Calculated properties

Ba$_{4}$SiP$_{4}$ (space group P4$_{2}$/nmc)
functional: r2SCAN+rVV10
unit-cell volume: 552.4 Å³
number of formula units Z: 2
volume per atom: 30.69 Å³

Sr2TiSnO6 (space group I4/m)
functional: PBE
unit cell volume (Z = 2): 259.6 Å³

Ca$_{4}$MnO$_{5}$ (space group R-3m)
functional: r2SCAN
unit cell volume (hexagonal axes, Z = 3): 393.6 Å³

zinc-blende CdTe
functional: LDA
cell volume (Z = 4): 268.4 Å³
volume per atom: 33.55 Å³

FeB-type TiSi
functional: PBE
cell volume (Z = 4): 119.3 Å³
volume per atom: 14.91 Å³

CaLa$_{3}$Co (space group C2/m)
functional: r2SCAN
conventional cell volume (20 atoms): 710.0 Å³

RhGe (space group Pnma)
functional: BEEF-vdW
unit cell volume (Z = 4): 125.4 Å³

ZnCd$_{3}$STe$_{3}$ (space group R3m)
functional: PBEsol
cell volume V (hexagonal axes): 722.4 Å³
number of atoms in the cell: 24

MgAgAs-type ErPdSb
functional: r2SCAN
cell volume V (Z = 4): 280.6 Å³

Ti$_{6}$GaC$_{5}$Sb (space group P3m1)
functional: r2SCAN
conventional cell volume (Z = 1): 160.0 Å³

ZrHfSnSe$_{6}$ (space group P3m1)
functional: LDA
unit-cell volume: 214.5 Å³
number of formula units Z: 1

FeCo2NiN (space group P4/mmm)
functional: TM
unit-cell volume (Z = 1): 50.88 Å³

Y3IrPt2Sn3 (space group P-62m)
functional: r2SCAN
conventional cell volume (9 atoms): 193.1 Å³

DyUN$_{2}$ (space group R-3m)
functional: r2SCAN
volume of the conventional unit cell (hexagonal axes, Z = 3): 176.6 Å³
volume per atom: 14.72 Å³

FeCoSi$_{4}$ (space group Fd-3m)
functional: PBE
unit cell volume (96 atoms): 1241 Å³
volume per atom: 12.93 Å³

Ca4SiBi (space group C2/c)
functional: r2SCAN
unit cell volume: 767.0 Å³
number of atoms in the cell: 24